* triclinic C9H9F3N4O4 (P-1, No. 2): r2SCAN+rVV10 mean atoms-in-molecules (AIM) charge on C 1.14 e, mean atoms-in-molecules (AIM) charge on H 0.21 e, mean atoms-in-molecules (AIM) charge on O -1.23 e, mean atoms-in-molecules (AIM) charge on N -1.31 e, mean atoms-in-molecules (AIM) charge on F -0.67 e
* Cd3AsIBr2 (Pm): r2SCAN+rVV10 mean atoms-in-molecules (AIM) charge on Cd 0.76 e, mean atoms-in-molecules (AIM) charge on As -0.67 e, mean atoms-in-molecules (AIM) charge on I -0.39 e, mean atoms-in-molecules (AIM) charge on Br -0.60 e
* monoclinic SnGa6In5 (C2/m, No. 12): r2SCAN meta-GGA mean atoms-in-molecules (AIM) charge on In 0.13 e, mean atoms-in-molecules (AIM) charge on Ga -0.11 e, mean atoms-in-molecules (AIM) charge on Sn -0.03 e
* hexagonal Co3Na5F12 (P-62m, No. 189): r2SCAN+U mean atoms-in-molecules (AIM) charge on Na 0.91 e, mean atoms-in-molecules (AIM) charge on Co 1.69 e, mean atoms-in-molecules (AIM) charge on F -0.80 e